Computed values

1. La3Y13O24 (C2), at 600 K: DFT (r2SCAN) lattice thermal conductivity κL of an individual 100 nm crystallite along the a axis 2.9 W/mK, b-axis κph within one 100 nm crystallite 2.7 W/mK, lattice thermal conductivity κL of an individual 100 nm crystallite along the c axis 2.9 W/mK